First-principles data

Q: What does Boltzmann equation in PET-MAD, on a structure that the potential relaxed and DFT didn't give for PdIn2S4 (palladium indium sulfide) [I4/m, #87] (temperature: 300)?
A: The off-diagonal share of the lattice thermal conductivity at 300 K in an MLIP-based BTE calculation is 1.16 %, the four-phonon scattering fraction for heat-carrying phonons at 300 K (BTE, MLIP) is 11.3 %, the phonon mean free path at 50% cumulative lattice thermal conductivity at 300 K (BTE, machine-learning potential) is 64.9 nm, the lattice contribution to the a-axis thermal conductivity at 300 K (MLFF + BTE) is 7.05 W/mK, the MLIP-BTE κl ∥ b at 300 K is 7.05 W/mK and the phonon thermal conductivity along the c axis at 300 K from the BTE with an ML potential is 7.64 W/mK.

Q: What does Boltzmann equation in PET-MAD, on a structure that the potential relaxed and DFT didn't give for InHf2SbO8 [Immm, #71] (temperature: 300)?
A: The off-diagonal share of the lattice thermal conductivity at 300 K in an MLIP-based BTE calculation is 1.49 %, the four-phonon scattering fraction for heat-carrying phonons at 300 K (BTE, MLIP) is 5.2 %, the phonon mean free path at 50% cumulative lattice thermal conductivity at 300 K (BTE, machine-learning potential) is 59.4 nm, the lattice contribution to the a-axis thermal conductivity at 300 K (MLFF + BTE) is 17.84 W/mK, the MLIP-BTE κl ∥ b at 300 K is 17.91 W/mK and the phonon thermal conductivity along the c axis at 300 K from the BTE with an ML potential is 28.39 W/mK.

Q: What does Boltzmann equation in PET-MAD, on a structure that the potential relaxed and DFT didn't give for calcium metavanadate (CaV2O6) [C2/m, #12] (temperature: 300)?
A: The off-diagonal share of the lattice thermal conductivity at 300 K in an MLIP-based BTE calculation is 15.68 %, the four-phonon scattering fraction for heat-carrying phonons at 300 K (BTE, MLIP) is 24.3 %, the phonon mean free path at 50% cumulative lattice thermal conductivity at 300 K (BTE, machine-learning potential) is 2.9 nm, the lattice contribution to the a-axis thermal conductivity at 300 K (MLFF + BTE) is 1.63 W/mK, the MLIP-BTE κl ∥ b at 300 K is 4.68 W/mK and the phonon thermal conductivity along the c axis at 300 K from the BTE with an ML potential is 2.65 W/mK.

Task: estimate the Boltzmann equation in PET-MAD, on a structure that the potential relaxed and DFT didn't result for ordered Mg0.5Zn0.5Se [I-42d, #122] (temperature: 300).
Answer: off-diagonal share of the lattice thermal conductivity at 300 K in an MLIP-based BTE calculation 1.15 %, four-phonon scattering fraction for heat-carrying phonons at 300 K (BTE, MLIP) 12.6 %, phonon mean free path at 50% cumulative lattice thermal conductivity at 300 K (BTE, machine-learning potential) 173.8 nm, lattice contribution to the a-axis thermal conductivity at 300 K (MLFF + BTE) 15.63 W/mK, MLIP-BTE κl ∥ b at 300 K 15.63 W/mK and phonon thermal conductivity along the c axis at 300 K from the BTE with an ML potential 15.26 W/mK